Computed values

crystal	symmetry	system	functional	remark	result
Ga₂SiS	#122	-	r2SCAN+rVV10	-	calculated band-gap energy 1.69 eV
SnIn₂ZnAs₄ (101)	#121	top layer a half layer of Zn, then As, from the bulk band edges	HSE	-	surface electron affinity 4.57 eV
Ba2Ru3O9	I23	(110) surface, ending in O over O and BaRuO4	r²SCAN	-	WF 5.04 eV
hexagonal GaN(101̄0) with a Pb(111) overlayer	-	-	r2SCAN+rVV10	this method failed a lab check: work of separation	work of interfacial separation 1.12 J/m²
TiFeCoSi	F-43m	+0.75% biaxial strain in the (001) plane	r²SCAN	-	near-Fermi-level density of states (DOS, window half-width ≈ 0.2 eV) 0.406 states/eV per atom; mean Fermi velocity ⟨vF⟩ 2.750 10⁵ m/s; electron spin polarization in an energy window around EF 99.52 %; largest single-site spin moment (m_max) 0.766 Bohr magnetons; strain energy Es 1.263 meV atom⁻¹; mean in-plane normal stress in the tension-positive convention 2.220 GPa
Ba2MgSeO6	Fm-3m	-	mBEEF	-	mean atomic volume 12.7 A^3/atom
RuBaB	#129	-	DFT-LDA	-	enthalpy of formation -0.21 eV/atom
w-BN	-	-	r²SCAN	-	average energy of the polar longitudinal-optic modes 161 meV